First-principles data

[QSGW with the vertex] AlSiS (R-3m): fundamental gap from vertex-corrected quasiparticle self-consistent GW = 1.80 eV, E_g^dir (QSGW + vertex) = 2.50 eV